At the WC level, hexagonal PtAg5 (space group P-6m2) (remark: doubtful: it includes the strain energy of another functional's geometry) shows a relative total energy (P-62m phase taken as zero) of -16.66 meV atom⁻¹.